AIS (P3m1, no. 156) by MACE-MPA-0 (machine-learned potential) => volume of the unit cell (Z = 1) 101.9 Å³
KHBrI (P1) by DFT-PBEsol (remark: doubtful) => volume of the unit cell 148.9 Å³, number of formula units Z 1